Computed values

Ag1 Co2 Ti1 in P4/mmm, no. 123
functional: MACE-MPA-0 (machine-learned potential)
volume of the conventional unit cell (4 atoms): 53.18 Å³

Mg2SnZnO4 in I4mm
functional: SevenNet-l3i5 (machine-learned potential)
volume of the conventional unit cell: 194.8 Å³
number of atoms in the cell: 16

C14H12BNO8 in P-1, no. 2
functional: r²SCAN+rVV10
volume of the conventional unit cell (72 atoms): 676.8 Å³

ZnAlGaSe4 in I-4
functional: MACE-MPA-0 (machine-learned potential)
volume of the conventional unit cell (14 atoms): 352.1 Å³

MnTi3N4 in I4/mmm
functional: r²SCAN
volume of the conventional unit cell (16 atoms): 151.8 Å³

B4P2AsSb in R3m
functional: r²SCAN
volume of the conventional unit cell (hexagonal axes, 24 atoms): 329.9 Å³

Cl6 I1 P1 in P-42_1m, no. 113
functional: SevenNet-l3i5+D3(BJ) (machine-learned potential)
volume of the conventional unit cell: 494.5 Å³
number of formula units Z: 2
volume per atom: 30.90 Å³

Au2GaAsSe4 in I-4
functional: HSE06
volume of the conventional unit cell (16 atoms): 416.1 Å³
volume per atom: 26.01 Å³

Cu1 Mg1 Pt1 Tl1 in F-43m, no. 216
functional: PBEsol
volume of the conventional unit cell (16 atoms): 266.0 Å³
volume per atom: 16.63 Å³

Al3 Ta1 in P4/mmm, no. 123
functional: LDA
volume of the conventional unit cell: 64.13 Å³
number of atoms in the cell: 4

Au1 Ga1 Te2 in I-42d, no. 122
functional: PBEsol
volume of the conventional unit cell: 471.8 Å³
number of formula units Z: 4
volume per atom: 29.49 Å³

Au3 H1 P4 Si4 in R3m, no. 160
functional: PBEsol
volume of the conventional unit cell (hexagonal axes): 715.0 Å³
number of atoms in the cell: 36
volume per atom: 19.86 Å³

Al2 Fe1 Si1 in P6_3/mmc, no. 194
functional: PET-OMat-S (machine-learned potential)
volume of the conventional unit cell (8 atoms): 107.3 Å³

C18H20N2O14S2 in P-1, no. 2
functional: r²SCAN+rVV10
volume of the conventional unit cell: 529.2 Å³
number of atoms in the cell: 56

rock-salt GeSe in Fm-3m, no. 225
functional: r²SCAN
volume of the conventional unit cell (8 atoms): 177.1 Å³

Ag5 La3 Zn6 in Immm, no. 71
functional: r²SCAN
volume of the conventional unit cell: 574.6 Å³
number of formula units Z: 2

Au3 W1 in P4/nmm, no. 129
functional: HSE06
volume of the conventional unit cell: 137.4 Å³
number of atoms in the cell: 8

La1 Mg2 Pd2 in I4/mmm, no. 139
functional: r²SCAN
volume of the conventional unit cell (Z = 2): 214.9 Å³

I1 O1 Pu1 in P4/nmm, no. 129
functional: PBEsol
volume of the conventional unit cell: 143.4 Å³
number of formula units Z: 2

Al1 O3 Y1 in R32, no. 155
functional: AM05
volume of the conventional unit cell (hexagonal axes, 30 atoms): 341.9 Å³
volume per atom: 11.40 Å³

Tl2As2HfS6 in P-3
functional: PBE
volume of the conventional unit cell: 293.7 Å³
number of formula units Z: 1

Cu1 Na1 S1 in P6_3/mmc, no. 194
functional: HSE06
volume of the conventional unit cell (Z = 2): 108.2 Å³
volume per atom: 18.04 Å³

N4 Nb1 Ru1 Ta2 in Pmm2, no. 25
functional: HSEsol
volume of the conventional unit cell: 83.45 Å³
number of atoms in the cell: 8
volume per atom: 10.43 Å³

La1 Sb5 Y4 in I4/m, no. 87
functional: MACE-MPA-0 (machine-learned potential)
volume of the conventional unit cell (20 atoms): 621.5 Å³

Al1 N1 Zr6 in R-3, no. 148
functional: r²SCAN
volume of the conventional unit cell (hexagonal axes, Z = 3): 480.2 Å³

B3 C1 Sc1 in Pbam, no. 55
functional: r²SCAN
volume of the conventional unit cell (20 atoms): 195.4 Å³

DyPd2Sn in Fm-3m
functional: r²SCAN
volume of the conventional unit cell (16 atoms): 307.6 Å³

Cd5 Hg1 Se6 in P31m, no. 157
functional: Stillinger-Weber (force field)
volume of the conventional unit cell: 333.1 Å³
number of atoms in the cell: 12

NaLiRaSnSe4 in I-4
functional: PBEsol
volume of the conventional unit cell (16 atoms): 454.7 Å³

fresnoite-type Cs2V3O8
functional: r²SCAN
volume of the conventional unit cell (Z = 2): 483.3 Å³
volume per atom: 18.59 Å³

Ca1 Hf1 S3 in R32, no. 155
functional: PBE
volume of the conventional unit cell (hexagonal axes, Z = 6): 710.8 Å³

Hf3Sn in P63/mmc
functional: r²SCAN
volume of the conventional unit cell (8 atoms): 171.7 Å³